Calculated properties

Within PET-OMAD-S (machine-learned potential), YTi2AlC [P4/mmm] is found to have a conventional cell volume of 84.15 Å³, a number of formula units Z of 1 and a volume per atom of 16.83 Å³. Within DFT-LDA, C₂Ge₅Sn [Cmm2] is found to have a volume of the unit cell of 275.0 Å³, a number of atoms in the cell of 16 and a volume per atom of 17.19 Å³. CsO₈S₂Sc [P3̄m1] was studied in GGA-PBEsol, where its cell volume V (Z = 1) equals 204.3 Å³ and its volume per atom equals 17.03 Å³. FePtSc₂ [Fm3̄m] was studied in r²SCAN, where its unit cell volume (Z = 4) equals 268.5 Å³. BeSb₄Si₂Zn [I4̄] was studied in r2SCAN+SOC, where its unit-cell volume (Z = 2) equals 415.8 Å³. AlMgRu [Pmmm] was studied in SCAN, where its unit-cell volume (Z = 1) equals 53.90 Å³. Within r²SCAN, AcCsSe₂ [P6₃/mmc] is found to have a volume of the unit cell of 311.5 Å³, a number of formula units Z of 2 and a volume per atom of 38.93 Å³. BCLi₂ [R3̄m] was studied in r2SCAN+rVV10, where its unit-cell volume (hexagonal axes, 24 atoms) equals 239.5 Å³. Cd₃HgTe₄ [R3m] was studied in HSE, where its unit cell volume (hexagonal axes) equals 848.0 Å³ and its number of atoms in the cell equals 24. Cu₃Pt [R3̄m] was studied in GGA-PBEsol, where its unit cell volume (hexagonal axes) equals 301.0 Å³ and its number of atoms in the cell equals 24. Pt2In2Sn [P-3m1] was studied in GGA-PBEsol, where its volume of the unit cell equals 100.9 Å³, its number of atoms in the cell equals 5 and its volume per atom equals 20.18 Å³. CaCuSb [P6₃/mmc] was studied in PET-MAD-S 1.6 (machine-learned potential), where its unit cell volume (6 atoms) equals 140.5 Å³. Within BLYP, rutile CrO₂ [P4₂/mnm] is found to have a unit-cell volume of 59.40 Å³ and a number of atoms in the cell of 6. Pb₂PtS₂Se [C2/c] was studied in r²SCAN, where its unit-cell volume (Z = 4) equals 575.3 Å³. Cu₂S₃SeSnZn [P1] was studied in r²SCAN, where its conventional cell volume (Z = 1) equals 164.8 Å³. Within PET-OMat-S (machine-learned potential), TlNaI2 [P4/mmm] is found to have a volume of the conventional unit cell (Z = 1) of 145.9 Å³. cubic LiSbZn was studied in HSE, where its volume of the conventional unit cell (Z = 4) equals 257.8 Å³ and its volume per atom equals 21.48 Å³. Within r2SCAN+rVV10, AsO₃Y [Pna2₁] is found to have a volume of the unit cell (20 atoms) of 272.4 Å³. BC₂NaO₆ [P4̄m2] was studied in HSE, where its cell volume V equals 112.6 Å³ and its number of formula units Z equals 1. Within r²SCAN, F₂O₂PRb [Pnma] is found to have a unit-cell volume of 402.5 Å³, a number of atoms in the cell of 24 and a volume per atom of 16.77 Å³. K8Sb [I4/mmm] was studied in r²SCAN, where its unit-cell volume (18 atoms) equals 1040 Å³. Within GGA-PBEsol, Ge₅Sn₃ [P4̄m2] is found to have a volume of the conventional unit cell of 217.0 Å³, a number of atoms in the cell of 8 and a volume per atom of 27.13 Å³. Within BEEF-vdW, AlGaIn₂N₄ [Pc] is found to have a unit cell volume of 216.4 Å³ and a number of formula units Z of 2. Ba2LaCu2BiO7 [Pmm2] was studied in r²SCAN, where its volume of the conventional unit cell equals 197.1 Å³ and its number of formula units Z equals 1. Within r²SCAN, AlFe₂W [P4/mmm] is found to have a unit-cell volume of 53.16 Å³ and a number of formula units Z of 1. Within r²SCAN, AtBi₂EuO₄ [P4/mmm] is found to have a volume of the unit cell of 155.3 Å³, a number of formula units Z of 1 and a volume per atom of 19.41 Å³. Bi₄O₂S₂SeTe [Cm] was studied in r2SCAN+D3(BJ), where its conventional cell volume (Z = 2) equals 503.7 Å³. Ba₃Lu₂Se₆ [I4/mmm] was studied in r2SCAN-L, where its volume of the conventional unit cell (22 atoms) equals 723.4 Å³. Ga5AlSb5As [P3m1] was studied in r2SCAN+rVV10, where its volume of the conventional unit cell (Z = 1) equals 330.0 Å³ and its volume per atom equals 27.50 Å³. Within r²SCAN, Sc3Ru2RhGa3 [P-62m] is found to have a unit cell volume (9 atoms) of 148.8 Å³. Al₄CePt₄ [I4/mmm] was studied in r²SCAN, where its cell volume V (18 atoms) equals 309.2 Å³ and its volume per atom equals 17.18 Å³. Ag2SnCl6 [R-3] was studied in HSE06+D3(BJ), where its cell volume V (hexagonal axes, Z = 3) equals 636.2 Å³.